{"formula": "stannite CuZn₂GaSe₄", "sg": "No. 121", "case": "Zn antisite on the Ga site (Zn(Ga))", "xc": "r2SCAN with HSE06 band edges", "acceptor level (0/-1) above E_v [eV]": 0.06, "acceptor level (0/-1) below E_c [eV]": 1.74}
{"formula": "PZT 25/75(100) surface", "sg": "No. 107", "case": "outermost layer a half layer of Pb₄O₄, subsurface ZrTi₃O₈, from the bulk band edges", "xc": "HSE", "conduction band minimum below the vacuum level [eV]": 2.4}